Computed values

* ZrGeO₄ [I4₁/a, tetragonal]: HSE06 calculated VBM–CBM gap 5.83 eV
* SnGeSi₄C₄ [Cm, monoclinic]: r2SCAN shortest center-to-vertex distance in the Ge coordination polyhedron 2.292 Å, distance from germanium to the furthest atom in its first coordination sphere 2.316 Å
* NaKB₂Cl₈ [R3̄, rhombohedral]: r2SCAN+rVV10 shifted to the HSE06 gap ordinary-ray index of refraction at a wavelength of 589 nm 1.71, refractive index along the c axis at 589 nm 1.70
* RuNa₂I₆ [R3̄, rhombohedral]: PBEsol+DMFT calculated VBM–CBM gap 0.31 eV
* WO₂ [P2₁/c, monoclinic]: r2SCAN+U D_calc 9.97 g/cm³, decomposition energy (negative if stable) 153 meV per atom [lab value: density = 10.82 g/cm³ (monoclinic, X-ray density)]
* K₂Sb₂SO₄F₆ [P2₁/c, monoclinic]: r2SCAN valence-band separation Ev1 − Ev2 0.00 eV
* Fe₂Hf [Fd3̄m, cubic], on the lattice of HfMo2: HISS magnetic moment per atom 1.37 μB per atom [lab value: unstrained Fe2Hf (MgCu2 type, Fd-3m): saturation moment per atom = 0.973 μB]
* At3Cl2 [P1]: r2SCAN+rVV10 mean At Bader volume 44.7 Å^3, mean Cl Bader volume 31.5 Å^3